Calculated properties

MnV2O6 (manganese metavanadate) (C2/c), 600 K by r2SCAN+U → frequency at which the normalised accumulated lattice thermal conductivity for 100 nm crystallites reaches 50% 104 cm-1, frequency at which the normalised accumulated lattice thermal conductivity for 100 nm crystallites reaches 90% 757 cm-1
W6Ta (R-3m) by MACE-MPA-0 (machine-learned potential) → softest optical mode frequency at q = 0 (negative if unstable) 134.3 cm-1
Cs2Au2SnS4 (Fddd) by DFT-HSE06 → computed smallest direct gap 3.10 eV, computed electronic band gap E_g with SOC included 2.86 eV, computed minimum vertical band gap in the presence of SOC 2.93 eV
Pd4Ni3 (R-3m) by DFT-r2SCAN → net spin moment 0.00 μB per atom
C-type vanadium(III) metaphosphate by r2SCAN+U → magnetization 0.15 T
Sr2Mg5Zn5 (Pmmm) by DFT-r2SCAN → Zn 3d electron count per atom (filled states) 10, mean energy of the filled zinc 3d states measured from the Fermi level -7.27 eV
Ta12Bi3YO36 (Cm), (1 0 0) surface by DFT-r2SCAN → γ_surf 0.93 J/m2
Fe2BaS3 (Pm) by DFT-r2SCAN → hole effective mass at 3° from the c axis 4.2 m_0, hole eff. mass (3° from bc-plane normal) 15 m_0, m_h* along b 19 m_0
In3La2Ge3 (Pmmm) by DFT-r2SCAN → In 5p electron count per atom (filled states) 1.7, mean energy of the filled indium 5p states measured from the Fermi level -3.03 eV, Ge 4s electron count per atom (filled states) 1.5, mean energy of the filled germanium 4s states measured from the Fermi level -7.91 eV, Ge 4p electron count per atom (filled states) 2.5, mean energy of the filled germanium 4p states measured from the Fermi level -2.37 eV
Y3SrS4 (Cmmm) by DFT-r2SCAN → ε_2^inter(0.5 eV) 35, ε_2^inter(0.75 eV) 10, ε_2^inter(1 eV) 3.8, ε_2^inter(1.25 eV) 1.9, ε_2^inter(1.5 eV) 1.3, ε_2^inter(2 eV) 1.0
IrNi3Ca2As4 (P-4m2) by DFT-r2SCAN (remark: metallic, and in good metals electrons carry most of the heat) → bulk modulus divided by modulus of rigidity 2.65, speed of longitudinal sound waves 4.84 km/s, transverse acoustic velocity 2.42 km/s, mean sound velocity v_m 2.72 km/s, Debye temp. 318 K, minimum lattice thermal conductivity κ_min 0.83 W/m-K
CdSb2 (I4122) by DFT-HSE06 → ion-clamped dielectric constant 17.0, real part of the refractive index 4.12, double refraction 0.132, electronic zero-frequency reflectivity R(0) 0.372, electronic dipole polarizability 19.0 Å³ per formula unit
Ag2ZrSe2O6F2 (Cmce), Cl substituting for O, 8f site at (0, 0.24, 0.92) by r2SCAN with HSE06 band edges → ε(+/0) − E_v 1.36 eV, E_c − ε(+/0) 2.39 eV, ε(0/-) − E_v 2.11 eV, E_c − ε(0/-) 1.65 eV
rock-salt scandium monosulfide (Fm-3m), single aluminum impurity atom by DFT-r2SCAN (remark: it replaces S) → solution energy E_sol at solute saturation 0.93 eV, solute-induced volume change 8.9 Å³ per solute atom
Ir3Co (P-6m2), (11-20) surface, 8.1 Å film by DFT-HSE06 (remark: doubtful: it includes the strain energy of another functional's geometry) → γ_surf 2.72 J/m2
Y2Ni2O7 (Fd-3m), at 300 K by r2SCAN+U → frequency at which the normalised accumulated lattice thermal conductivity for 100 nm crystallites reaches 50% 106 cm-1, frequency at which the normalised accumulated lattice thermal conductivity for 100 nm crystallites reaches 90% 332 cm-1
3R-RhAgO2, free holes by HSE06 + SOC → maximum S²σ/τ at 300 K 29 ×10¹⁰ W/(m K² s), maximum S²σ/τ at 600 K 65 ×10¹⁰ W/(m K² s), maximum S²σ/τ at 900 K 86 ×10¹⁰ W/(m K² s)
NiCoIrTa (I-4m2) by DFT-HSE06 → softest optical mode frequency at q = 0 (negative if unstable) -74.04 cm-1
melt-quenched amorphous 88.9ZnO·6.1Al2O3·5In2O3 by r2SCAN with HSE06's shift (remark: a learned potential made the glass) → refractive index at 633 nm 2.013
Nb2CoP (P21/m) by DFT-r2SCAN → Nb 4d electron count per atom (filled states) 4.3, mean energy of the filled niobium 4d states measured from the Fermi level -2.71 eV, Co 3d electron count per atom (filled states) 7.8, mean energy of the filled cobalt 3d states measured from the Fermi level -2.20 eV, P 3p electron count per atom (filled states) 3.6, mean energy of the filled phosphorus 3p states measured from the Fermi level -5.13 eV
Bi2Se3 (P63mc) by r2SCAN+rVV10 → sliding barrier ΔE_slide 1.82 meV/Å^2, interlayer sliding barrier (at the harder gap if there are two) 1.82 meV/Å^2
GaCa (I4/mmm) by DFT-r2SCAN → computed band gap E_g 0.00 eV
Mg2Sc2Pd (I4/mmm), neutral Sc-on-Pd antisite, 25-atom cell by rMS-RPBEl → electronic density of states near the Fermi level (within about 0.4 eV) 0.833 states/eV per atom
β-dimolybdenum nitride by DFT (LDA) → stiffness matrix element C33 434 GPa, stiffness matrix element C44 71.6 GPa, stiffness matrix element C66 162 GPa